We ran r²SCAN+rVV10 on orthorhombic Cs₂PtTe₂ (Immm, #71) and found that its nearest-neighbour bond length d(Pt–Te) is 2.66 Å and its nearest-neighbour bond length d(Cs–Te) is 3.78 Å.